Simulation summary

We ran GGA-PBEsol on the Si_C⁰ defect (site 2 of 8) in TaSi7C8 (#8) (32-atom cell, from the pure elements) and found that its energy of formation is 3.62 eV.
When the Va_Hf⁰ defect in hafnium indium carbide MAX phase (Hf-rich) is calculated with r²SCAN, the energy of formation is 5.17 eV.
When a neutral O vacancy in CdTi(BO3)2 (R-3) (O-rich) is calculated with r²SCAN, the energy of formation is 6.09 eV.
We ran HSE on the Va_Ag⁰ defect in TaAgS2 (tantalum silver sulfide) (#194) (32-atom cell, from the pure elements) (remark: doubtful: it includes the strain energy of another functional's geometry) and found that its energy of formation is -0.01 eV.
When the Va_Ni⁰ defect in PrNiZn intermetallic (#189) (site 2d at 1/3 2/3 0.5, Ni-rich) is calculated with r²SCAN, the energy of formation is 0.26 eV.
We ran HSE on a neutral Zn vacancy (next to 10 Ag) in LaAg9Zn3 (P-1) (26-atom cell, from the pure elements) (remark: doubtful: it includes the strain energy of another functional's geometry) and found that its energy of formation is 0.89 eV.
When a neutral Se vacancy (site 9 of 9) in Pt5SSe9 (P3m1) (60-atom cell, from the pure elements) is calculated with GAM (remark: doubtful: it includes the strain energy of another functional's geometry), the energy of formation is 0.63 eV.
When the O_i⁰ defect in ThRb2Cl2I4 (#12) (36-atom cell, from the pure elements) is calculated with HSE, the energy of formation is -0.82 eV.
When a neutral Te vacancy (next to 2 Ti and 1 Zr) in a sheet of ZrTi3Te8 (36-atom cell, from the pure elements) is calculated with GGA-PBEsol, the energy of formation is 1.84 eV.
When a neutral Ti vacancy in TiPdZn2 (F-43m) (32-atom cell, from the pure elements) is calculated with HSE (remark: doubtful: it includes the strain energy of another functional's geometry), the energy of formation is 0.77 eV.
We ran rVV10 on a neutral Al vacancy (site 2 of 2) in UNi2Al3 (Cmmm) (36-atom cell, from the pure elements) (remark: doubtful: it includes the strain energy of another functional's geometry) and found that its energy of formation is 2.17 eV.
When a neutral Se-on-Te antisite (site 2 of 2) in Pt2S2SeTe (Cm) (36-atom cell, from the pure elements) is calculated with PET-OMat-S (machine-learned potential) (remark: doubtful: it includes the strain energy of another functional's geometry), the energy of formation is -0.18 eV.
When the Va_Bi⁰ defect in bismuth copper oxytelluride (#129) (Bi-rich) is calculated with r²SCAN, the energy of formation is -0.24 eV.
We ran MACE-MPA-0 (machine-learned potential) on the Va_Ca⁰ defect (20-fold site) in Pt6Ca3B2Si (#12) (36-atom cell, from the pure elements) and found that its energy of formation is 1.95 eV.
We ran r²SCAN on a neutral N vacancy in SmTaN2 (Pnma) (N-rich) and found that its energy of formation is 3.33 eV.
We ran GGA-PBEsol on the Al_Y⁰ defect in YInAlN3 (yttrium indium aluminum nitride) (#4) (36-atom cell, from the pure elements) and found that its energy of formation is 1.25 eV.